MgTe (space group P4/nmm) by LDA (remark: doubtful: it relaxed to a cell whose proportions differ from the given one's by over 8%) → unit cell volume (4 atoms) 113.5 Å³, volume per atom 28.38 Å³